First-principles data

r2SCAN predicts that Ba2SnS3 in C2/c has an average high-frequency dielectric constant of 5.920 and a zero-frequency electronic refractive index (directional average) of 2.433.
r2SCAN+rVV10 gives tetragonal Rb<sub>2</sub>TeBr<sub>6</sub> (remark: without LO-TO splitting) a highest-frequency Γ mode without LO–TO splitting of 192 1/cm.